{"formula": "AgAuS4", "sg": "P2/c", "case": "at 600 K", "xc": "r²SCAN", "median speed of heat-carrying phonons along the lowest-κ direction [km/s]": 1.2, "median τph (heat carriers, lowest-κ direction) [ps]": 16}
{"formula": "Y₃ZnS", "sg": "Pnma, no. 62", "xc": "r²SCAN+rVV10", "average Y Bader charge [e]": 1.32, "average Zn Bader charge [e]": -2.15, "average S Bader charge [e]": -1.82}
{"formula": "CrTiO₃(OH)", "sg": "Pmc2₁, no. 26", "xc": "r²SCAN+U", "effective mass of electrons [m0]": 3.60}
{"formula": "Ag₃SbSe₃", "sg": "P2₁/c, no. 14", "xc": "r²SCAN shifted to the HSE06 gap", "theoretical absorption threshold measured from the band-gap energy [eV]": 0.27, "optical absorption edge at 10 μm⁻¹ (direct transitions only) [eV]": 2.25, "direct contribution to the absorption coefficient at 589 nm [per μm]": 2.5, "ideal PCE at 0.5 μm absorber thickness (direct transitions only) [%]": 19.3}
{"formula": "Zn₂InCr₃S₈", "sg": "R3̄m, no. 166", "xc": "r²SCAN+SOC", "magnetocrystalline anisotropy constant [MJ/m³]": -0.10, "anisotropy energy E_ani [meV per magnetic atom]": -0.057}
{"formula": "K₃TlPo₂", "sg": "Ibam, no. 72", "xc": "r²SCAN+rVV10", "theoretical minimum direct energy gap [eV]": 1.21, "theoretical band gap including spin-orbit coupling [eV]": 0.94}
{"formula": "SrCaSn2O6", "sg": "Pmn21", "xc": "r²SCAN", "electron–LO-phonon coupling constant αe": 1.79, "electron polaron stabilization energy [meV]": 114, "electron polaron effective mass [m0]": 0.55, "Fröhlich α (holes)": 4.99, "binding energy E_pol of a hole polaron [meV]": 334, "polaron-renormalised hole mass [m0]": 12}
{"formula": "Ba₉Ge₄O", "sg": "I4/m, no. 87", "case": "absolute temperature 300 K", "xc": "r²SCAN", "κph [W m-1 K-1]": 0.53, "kL (no isotope scattering) [W m-1 K-1]": 0.53, "lattice thermal conductivity at a grain size of 100 nm [W m-1 K-1]": 0.44, "lattice contribution to the thermal diffusivity [mm²/s]": 0.47, "heat capacity at constant volume (Cv) [MJ/(m³ K)]": 1.12, "specific-heat-weighted anharmonic phonon linewidth in percent of frequency": 5.9}
{"formula": "alpha-SrSiO3", "sg": "C2/c", "case": "-0.5% biaxial strain in the (010) plane", "xc": "LDA", "theoretical band gap [eV]": 4.64}
{"formula": "Ni₃Sb₅Te", "sg": "P2/m, no. 10", "xc": "r²SCAN", "tellurium 5s occupation number per atom": 1.8, "occupied Te 5s band centre relative to EF [eV]": -12.13, "tellurium 5p occupation number per atom": 4.2, "occupied Te 5p band centre relative to EF [eV]": -3.97}
{"formula": "CaMnO(BO3)", "sg": "Pnma", "xc": "r²SCAN+U", "hole effective mass along the c axis [m0]": 1.6, "hole effective mass along b [m0]": 2.1, "hole mass along the a-axis [m0]": 5.4}
{"formula": "RuOCl₂", "sg": "Immm, no. 71", "xc": "r²SCAN+rVV10", "E_f [eV per atom]": -0.99}